Computed values

Sr2BiIrO6 (space group P21/c) by r2SCAN (remark: has imaginary modes) → most negative phonon frequency -90 cm⁻¹
cubic perovskite cesium europium chloride by r²SCAN+rVV10 (remark: has imaginary modes) → most negative phonon frequency -47 cm⁻¹, phonon cutoff frequency 277 cm⁻¹, highest LO phonon frequency at Γ 276 cm⁻¹
F₆MnW (space group R3̄, rhombohedral) by r²SCAN+U (remark: has imaginary modes) → most negative phonon frequency -27 cm⁻¹, phonon cutoff frequency 636 cm⁻¹
c-sodium tetraselenophosphate by r2SCAN (remark: has imaginary modes) → most negative phonon frequency -34 cm⁻¹, phonon cutoff frequency 442 cm⁻¹, highest LO phonon frequency at Γ 429 cm⁻¹
Ag₃F₇Zn (space group Cm, monoclinic) by r2SCAN (remark: has imaginary modes) → most negative phonon frequency -44 cm⁻¹, phonon cutoff frequency 459 cm⁻¹, highest LO phonon frequency at Γ 459 cm⁻¹
F₅K₃NpO₂ (space group I4₁/amd, tetragonal) by r2SCAN (remark: has imaginary modes) → most negative phonon frequency -47 cm⁻¹, phonon cutoff frequency 899 cm⁻¹, highest LO phonon frequency at Γ 890 cm⁻¹
Bi2MnTiO6 (space group Pm) by r²SCAN+U (remark: has imaginary modes) → most negative phonon frequency -83 cm⁻¹, phonon cutoff frequency 814 cm⁻¹, highest LO phonon frequency at Γ 793 cm⁻¹
HfS₂ (hafnium disulfide) (space group P6₃/mmc, hexagonal) by r²SCAN+rVV10 (remark: has imaginary modes) → most negative phonon frequency -15 cm⁻¹, phonon cutoff frequency 339 cm⁻¹
Tb2O2Te (space group I4/mmm) by r2SCAN (remark: has imaginary modes) → most negative phonon frequency -24 cm⁻¹, phonon cutoff frequency 596 cm⁻¹, highest LO phonon frequency at Γ 556 cm⁻¹
wolframite-type iron vanadate by r²SCAN+U (remark: has imaginary modes) → most negative phonon frequency -40 cm⁻¹, phonon cutoff frequency 851 cm⁻¹
Ba5In2Al2IrO13Cl (space group P63/mmc) by r2SCAN (remark: has imaginary modes) → most negative phonon frequency -52 cm⁻¹, phonon cutoff frequency 1003 cm⁻¹
InCr3S5 (space group C2/m) by r2SCAN (remark: has imaginary modes) → most negative phonon frequency -16 cm⁻¹, phonon cutoff frequency 385 cm⁻¹, highest LO phonon frequency at Γ 380 cm⁻¹
Ba2GaF8 (space group P-1) by r2SCAN (remark: has imaginary modes) → most negative phonon frequency -51 cm⁻¹
CaO₅SiZr (space group C2/c, monoclinic) by r2SCAN (remark: has imaginary modes) → most negative phonon frequency -73 cm⁻¹, phonon cutoff frequency 1007 cm⁻¹, highest LO phonon frequency at Γ 1002 cm⁻¹
VOF (vanadium(III) oxyfluoride) (space group Pmn2₁, orthorhombic) by r²SCAN+U (remark: has imaginary modes) → most negative phonon frequency -174 cm⁻¹, phonon cutoff frequency 740 cm⁻¹, highest LO phonon frequency at Γ 736 cm⁻¹
CoFeF6 (space group P-1) by r²SCAN+U (remark: has imaginary modes) → most negative phonon frequency -107 cm⁻¹, phonon cutoff frequency 658 cm⁻¹, highest LO phonon frequency at Γ 658 cm⁻¹
B₃H₁₆Li₃N₂ (space group P2₁, monoclinic) by r2SCAN (remark: has imaginary modes) → most negative phonon frequency -83 cm⁻¹, phonon cutoff frequency 3496 cm⁻¹, highest LO phonon frequency at Γ 3496 cm⁻¹
O₃SrTa (space group P4/mbm, tetragonal) by r2SCAN (remark: has imaginary modes) → most negative phonon frequency -25 cm⁻¹
Ca₂Ta₂O₇ (calcium pyrotantalate) (space group Cmcm, orthorhombic) by r2SCAN (remark: has imaginary modes) → most negative phonon frequency -182 cm⁻¹, phonon cutoff frequency 972 cm⁻¹, highest LO phonon frequency at Γ 913 cm⁻¹
LaMgNbO₆Sr (space group I4̄, tetragonal) by r2SCAN (remark: has imaginary modes) → most negative phonon frequency -85 cm⁻¹, phonon cutoff frequency 783 cm⁻¹
BaFO₂Sb (space group Cmcm, orthorhombic) by r2SCAN (remark: has imaginary modes) → most negative phonon frequency -51 cm⁻¹, phonon cutoff frequency 676 cm⁻¹, highest LO phonon frequency at Γ 676 cm⁻¹
Ba₃O₆Rh (space group C2/m, monoclinic) by r2SCAN (remark: has imaginary modes) → most negative phonon frequency -25 cm⁻¹, phonon cutoff frequency 677 cm⁻¹
KCu2H3S2O10 (space group C2/m) by r2SCAN (remark: has imaginary modes) → most negative phonon frequency -616 cm⁻¹, phonon cutoff frequency 3565 cm⁻¹, highest LO phonon frequency at Γ 3565 cm⁻¹
CuMg₉O₁₀ (space group C2/m, monoclinic) by r2SCAN (remark: has imaginary modes) → most negative phonon frequency -172 cm⁻¹, phonon cutoff frequency 699 cm⁻¹, highest LO phonon frequency at Γ 690 cm⁻¹